Calculations on C8H6ClI (P1) with r2SCAN+rVV10 yield an energy above hull (E_hull) of 210 meV atom⁻¹, an atomization energy per atom of 4.87 eV per atom, a density ρ of 2.19 g/cc and a formation energy E_f calculated with spin–orbit coupling (SOC) of 0.031 eV per atom.

Calculations on Fr5NaI6 (C2/m) with r2SCAN+rVV10 yield an energy above hull (E_hull) of 78 meV atom⁻¹, a density ρ of 4.83 g/cc and a formation energy E_f calculated with spin–orbit coupling (SOC) of -1.610 eV per atom.

With r²SCAN, we obtain for Rb2RhO4 (C2/m) an energy above hull (E_hull) of 94 meV atom⁻¹, an atomization energy per atom of 3.69 eV per atom and a density ρ of 4.01 g/cc.

With r²SCAN, we obtain for LaGeO3Cl (C2/m) an energy above hull (E_hull) of 60 meV atom⁻¹, an atomization energy per atom of 5.54 eV per atom and a density ρ of 5.05 g/cc.

Calculations on Li3Ag3ZnF8 (R-3m) with r²SCAN yield an energy above hull (E_hull) of 33 meV atom⁻¹, an atomization energy per atom of 3.68 eV per atom and a density ρ of 5.30 g/cc.

Calculations on YPSe3S (P-1) with r2SCAN+rVV10 yield an energy above hull (E_hull) of 15 meV atom⁻¹, an atomization energy per atom of 4.22 eV per atom and a density ρ of 4.04 g/cc.

With r²SCAN, we obtain for Ac2MgH8 (Imm2) an energy above hull (E_hull) of 32 meV atom⁻¹, an atomization energy per atom of 3.03 eV per atom, a density ρ of 6.12 g/cc and a formation energy E_f calculated with spin–orbit coupling (SOC) of -0.530 eV per atom.

Calculations on C2H2BrN3 (Pbca) with r2SCAN+rVV10 yield an energy above hull (E_hull) of 294 meV atom⁻¹, an atomization energy per atom of 4.44 eV per atom and a density ρ of 2.42 g/cc.

Calculations on RbLiCu2Cl4 (I222) with r2SCAN+rVV10 yield an energy above hull (E_hull) of 41 meV atom⁻¹, an atomization energy per atom of 3.39 eV per atom and a density ρ of 3.10 g/cc.

Calculations on RbNaTl2Br8 (I-4) with r2SCAN+rVV10 yield an energy above hull (E_hull) of 23 meV atom⁻¹, an atomization energy per atom of 2.56 eV per atom, a density ρ of 4.70 g/cc and a formation energy E_f calculated with spin–orbit coupling (SOC) of -1.003 eV per atom.

With r²SCAN, we obtain for Na3LiZnTeO6 (C2) an energy above hull (E_hull) of 0.0 meV atom⁻¹, an atomization energy per atom of 3.88 eV per atom, a density ρ of 4.65 g/cc and a formation energy E_f calculated with spin–orbit coupling (SOC) of -1.746 eV per atom.

With r²SCAN, we obtain for RbLaCdO3 (P21/m) an energy above hull (E_hull) of 88 meV atom⁻¹, an atomization energy per atom of 4.59 eV per atom and a density ρ of 5.36 g/cc.

Calculations on Li2CN2 (I4/mmm) with r²SCAN yield an energy above hull (E_hull) of 0.0 meV atom⁻¹, an atomization energy per atom of 4.83 eV per atom and a density ρ of 1.54 g/cc. As measured, Li2CN2 (I4/mmm) has a density of 1.51 g/cm³ (tetragonal).

With r2SCAN+rVV10, we obtain for C14H12N2O5S (P21) an energy above hull (E_hull) of 328 meV atom⁻¹, an atomization energy per atom of 4.99 eV per atom and a density ρ of 1.63 g/cc.

With r²SCAN, we obtain for CaSc2S4 (Pnma) an energy above hull (E_hull) of 0.0 meV atom⁻¹, an atomization energy per atom of 5.41 eV per atom and a density ρ of 2.95 g/cc.

With r2SCAN+U, we obtain for SrCa2VF8 (P2/m) an energy above hull (E_hull) of 63 meV atom⁻¹ and a density ρ of 3.75 g/cc.

Calculations on Hf7ZrO16 (I-4m2) with r²SCAN yield an energy above hull (E_hull) of 45 meV atom⁻¹, an atomization energy per atom of 7.74 eV per atom, a density ρ of 9.94 g/cc, a formation energy E_f calculated with spin–orbit coupling (SOC) of -3.744 eV per atom and an E_coh with spin-orbit coupling of 7.63 eV per atom.

With r2SCAN+rVV10, we obtain for ThIrSb (F-43m) an energy above hull (E_hull) of 0.0 meV atom⁻¹, an atomization energy per atom of 6.60 eV per atom, a density ρ of 11.99 g/cc and a formation energy E_f calculated with spin–orbit coupling (SOC) of -1.021 eV per atom.

With r2SCAN+rVV10, we obtain for Na3DyTm2Te6 (C2/m) (remark: 4f levels left out) an energy above hull (E_hull) of 0.0 meV atom⁻¹, a density ρ of 6.06 g/cc and a formation energy E_f calculated with spin–orbit coupling (SOC) of -1.538 eV per atom.

Calculations on K2InTiBr6 (P-1) with r2SCAN+U+rVV10 yield an energy above hull (E_hull) of 39 meV atom⁻¹ and a density ρ of 3.60 g/cc.

Calculations on Ac(SO4)F (C2/m) with r²SCAN yield an energy above hull (E_hull) of 42 meV atom⁻¹, an atomization energy per atom of 5.42 eV per atom, a density ρ of 4.77 g/cc and a formation energy E_f calculated with spin–orbit coupling (SOC) of -2.747 eV per atom.

With r²SCAN, we obtain for CaBi15Ti12O48 (P1) an energy above hull (E_hull) of 9 meV atom⁻¹, an atomization energy per atom of 5.34 eV per atom, a density ρ of 7.71 g/cc and a formation energy E_f calculated with spin–orbit coupling (SOC) of -2.236 eV per atom.

With r2SCAN+rVV10, we obtain for C28H46Li2N4 (P-1) an energy above hull (E_hull) of 146 meV atom⁻¹, an atomization energy per atom of 4.42 eV per atom and a density ρ of 1.12 g/cc.

With r2SCAN+rVV10, we obtain for Cs3Pb2I3Cl4 (Immm) an energy above hull (E_hull) of 67 meV atom⁻¹, an atomization energy per atom of 3.10 eV per atom, a density ρ of 4.23 g/cc and a formation energy E_f calculated with spin–orbit coupling (SOC) of -1.542 eV per atom.